DFT results

[DFT (r2SCAN)] Sc2Pd12Ge7 (P-6): average net Bader charge per Sc atom = 1.64 e, average net Bader charge per Pd atom = -0.39 e, average net Bader charge per Ge atom = 0.19 e
[hybrid DFT (HSE06)] PbZnHg2S4 (I-42m) (remark: doubtful: it includes the strain energy of another functional's geometry): alloy formation enthalpy from the I-42m parent compounds PbHg3S4 and PbZn3S4 = -8.258 meV/atom
[r2SCAN+rVV10 with HSE06 band edges] ZB InAs, Ru at an interstitial site, in the growth that favours it most (remark: further charges may be stable): ΔHf (EF = E_VBM + Eg/2) = 3.32 eV
[DFT (r2SCAN)] Hf4CN (Imma): unscreened plasma frequency = 3.04 eV, square root of the mean-square Fermi velocity = 2.94 ×10⁵ m/s, product of electrical resistivity ρ and carrier mean free path λ = 17.2 ×10⁻¹⁶ Ω m², smallest intraband plasma frequency = 2.97 eV, largest principal plasma frequency = 3.16 eV, ρ0λ along the best axis = 16.1 ×10⁻¹⁶ Ω m²
[DFT (r2SCAN)] HfSnSi2O7 (C2) (remark: signs depend on the cell's orientation): r41^ion = 11.4 pm/V, r61^ion = -9.90 pm/V, r22^ion = -4.86 pm/V, r43^ion = -2.14 pm/V, r32^ion = -1.99 pm/V, r12^ion = -2.39 pm/V
[DFT (r2SCAN)] Y12Co5Al (Immm): largest sphere-integrated spin magnetisation = 1.52 Bohr magnetons
[r2SCAN+rVV10] Rb2ZrAs2S6 (P-3), at 300 K: κph = 1.1 W m-1 K-1, kL (no isotope scattering) = 1.1 W m-1 K-1, phonon thermal conductivity κph in grains of size 100 nm = 0.92 W m-1 K-1, phonon thermal diffusivity Dph = 0.76 mm²/s, constant-volume heat capacity = 1.42 MJ/(m³ K), specific-heat-weighted anharmonic phonon linewidth in percent of frequency = 3.7
[r2SCAN+rVV10] BaAl2S4 (Cccm), at 600 K: κph = 2.4 W m-1 K-1, kL (no isotope scattering) = 2.5 W m-1 K-1, phonon thermal conductivity κph in grains of size 100 nm = 2.0 W m-1 K-1, phonon thermal diffusivity Dph = 1.5 mm²/s, constant-volume heat capacity = 1.58 MJ/(m³ K), specific-heat-weighted anharmonic phonon linewidth in percent of frequency = 3.0
[DFT (r2SCAN)] La2Cu7Ga3 (P2/m): elastic tensor component C46 = 4.4 GPa
[DFT (r2SCAN)] α-BaZrF6, at 300 K: phonon frequency below which 50% of the heat is carried = 43 cm^-1, phonon frequency below which 90% of the heat is carried = 302 cm^-1
[RPA, on RPBE's structures] CaRh2Ge2(001) (I4/mmm): E_ads^RPA(CO) = -0.38 eV
[DFT (r2SCAN)] Ca2C3 (I-43d) (remark: only rough, in a semimetal): plasma frequency anisotropy ωp,mid/ωp,max along the principal axes = 1
[HSE06 with spin–orbit coupling] GaAsSb (Sb content 50%)/In0.25Ga0.75As0.875Sb0.125 heterostructure (substrate: InP(001)): CBM of In0.25Ga0.75As0.875Sb0.125 relative to GaAs0.5Sb0.5 = -0.374 eV, VBM of GaAs0.5Sb0.5 relative to In0.25Ga0.75As0.875Sb0.125 = 0.191 eV, calculated band gap Eg of GaAs0.5Sb0.5 = 0.741 eV, calculated band gap Eg of In0.25Ga0.75As0.875Sb0.125 = 0.558 eV
[hybrid DFT (HSE06)] C4H8Cl2N8Zn (P-1): calculated Eg^dir = 5.96 eV, calculated E_gap with SO coupling = 5.84 eV
[DFT (r2SCAN)] HfZr2Al (P4/mmm) (remark: metallic, and in good metals electrons carry most of the heat): electronic thermal conductivity from the Wiedemann–Franz law at room temperature = 20 W m-1 K-1, bulk/shear modulus ratio = 1.99, longitudinal wave velocity = 4.78 km s⁻¹, vt = 2.62 km s⁻¹, average acoustic velocity = 2.93 km s⁻¹, Debye temp. = 314 K, minimum lattice thermal conductivity = 0.73 W m-1 K-1
[DFT (r2SCAN)] TiTaC2 (P4/mmm): partial DOS of Ti 3d states at EF per eV and Ti atom = 0.47, partial DOS of Ta 5d states at EF per eV and Ta atom = 0.35, partial DOS of C 2p states at EF per eV and C atom = 0.14